Simulation summary

Calculations on hexagonal BaZnGe [P6_3/mmc] with DFT-LDA yield a unit cell volume of 154.8 Å³ and a number of formula units Z of 2. With r2SCAN+rVV10, we obtain for cubic ScIrAl2 [Fm-3m] a unit cell volume (16 atoms) of 243.7 Å³ and a volume per atom of 15.23 Å³. Calculations on rock-salt strontium oxide [Fm-3m] with DFT (PBEsol) yield a unit cell volume (Z = 4) of 134.4 Å³. With r2SCAN meta-GGA, we obtain for trigonal HgZnSeTe [P3m1] a unit cell volume of 115.6 Å³ and a number of formula units Z of 1. With DFT (PBEsol), we obtain for rhombohedral MnPtCl6 [R-3] a unit cell volume (hexagonal axes) of 507.4 Å³ and a number of formula units Z of 3. Calculations on rhombohedral InGa2AlO6 [R3] with MACE-MPA-0 (machine-learned potential) yield a unit cell volume (hexagonal axes) of 310.6 Å³ and a number of formula units Z of 3. With r2SCAN meta-GGA, we obtain for tetragonal Y2FeZn [P4/mmm] a unit cell volume (4 atoms) of 87.92 Å³. With r2SCAN meta-GGA, we obtain for hexagonal molybdenum dinitride (MoN2) [P6_3/mmc] a unit cell volume of 56.86 Å³ and a number of formula units Z of 2. Calculations on hexagonal Ge3P4 [P6_3/m] with r2SCAN meta-GGA yield a unit cell volume (14 atoms) of 330.5 Å³. With r2SCAN meta-GGA, we obtain for orthorhombic La3Rh2Pt [Pnma] a unit cell volume (Z = 4) of 581.8 Å³ and a volume per atom of 24.24 Å³. Calculations on Nb4AlC3 [P63/mmc] with MACE-MPA-0 (machine-learned potential) yield a unit cell volume of 209.4 Å³, a number of atoms in the cell of 16 and a volume per atom of 13.09 Å³. With DFT-LDA, we obtain for rhombohedral Ba2OS [R-3m] a unit cell volume (hexagonal axes, Z = 3) of 300.9 Å³. Calculations on orthorhombic Ge5C [Imm2] with DFT-LDA yield a unit cell volume (Z = 2) of 214.0 Å³ and a volume per atom of 17.83 Å³. With r2SCAN meta-GGA, we obtain for Rb3Cu3P2 [R-3m] a unit cell volume (hexagonal axes, 24 atoms) of 616.1 Å³. Calculations on tetragonal Mg2LiGaS4 [I-42m] with HSE06 hybrid DFT yield a unit cell volume (16 atoms) of 342.7 Å³ and a volume per atom of 21.42 Å³. With PBE+D3(BJ), we obtain for rhombohedral BiSb3STe5 [R3m] a unit cell volume (hexagonal axes) of 913.0 Å³ and a number of atoms in the cell of 30. Calculations on MgZn3O4 [Cm] with r2SCAN meta-GGA yield a unit cell volume of 379.3 Å³ and a number of formula units Z of 4. With rev-vdW-DF2, we obtain for tetragonal ammonium chloride (NH4Cl) [P4/nmm] a unit cell volume (Z = 2) of 116.2 Å³. Calculations on rhombohedral Ba4TiO6 [R-3c] with r2SCAN meta-GGA yield a unit cell volume (hexagonal axes) of 1154 Å³, a number of formula units Z of 6 and a volume per atom of 17.48 Å³. With DFT (PBEsol), we obtain for monoclinic YMoN3 [P2_1/m] a unit cell volume of 151.0 Å³ and a number of formula units Z of 2. With r2SCAN meta-GGA, we obtain for orthorhombic Ca11AlP9 [Iba2] a unit cell volume (Z = 4) of 1920 Å³. With r2SCAN meta-GGA, we obtain for monoclinic Cd2HgSSeTe [C2] a unit cell volume of 716.2 Å³, a number of formula units Z of 4 and a volume per atom of 29.84 Å³. With HSE06 hybrid DFT, we obtain for cubic niobium-tin a unit cell volume of 147.1 Å³ and a number of atoms in the cell of 8. With HSE06 hybrid DFT, we obtain for orthorhombic AuAlO2 [Pna2_1] a unit cell volume of 249.1 Å³, a number of formula units Z of 4 and a volume per atom of 15.57 Å³. With HSE06 hybrid DFT, we obtain for CoMnO3 [R-3] a unit cell volume (hexagonal axes, 30 atoms) of 287.9 Å³. With MACE-MPA-0 (machine-learned potential), we obtain for SiGe [P3m1] a unit cell volume of 130.6 Å³ and a number of formula units Z of 3. Calculations on trigonal hafnium ditelluride (HfTe2) [P-3m1] with optB88-vdW yield a unit cell volume of 94.87 Å³, a number of formula units Z of 1 and a volume per atom of 31.62 Å³. Calculations on rhombohedral Ba4Th3PuN8 [R-3m] with r2SCAN meta-GGA yield a unit cell volume (hexagonal axes, Z = 3) of 934.6 Å³. With r2SCAN meta-GGA, we obtain for LaTl7 [Fm-3m] a unit cell volume of 942.4 Å³ and a number of atoms in the cell of 32. Calculations on orthorhombic Hg4LaZn [Pmma] with PET-OMAD-S (machine-learned potential) yield a unit cell volume of 273.9 Å³, a number of formula units Z of 2 and a volume per atom of 22.83 Å³. Calculations on tetragonal LiHg2TlSe4 [I-42m] with TM yield a unit cell volume of 446.5 Å³ and a number of formula units Z of 2. With revPBE0, we obtain for monoclinic CsKAcBiTe4 [P2/m] a unit cell volume of 346.7 Å³ and a number of formula units Z of 1.